Calculated properties

In2GeSTe2 (P3m1)
functional: DFT (LDA)
remark: doubtful: it relaxed to a cell whose proportions differ from the given one's by over 8%
average DOS within approximately ±0.2 eV of the Fermi level: 0.459 states/eV per atom

orthorhombic YPt5Ge2 (Immm)
functional: DFT (r2SCAN)
R(450 nm): 51 %
R(550 nm): 54 %
R(633 nm): 56 %
R(650 nm): 56 %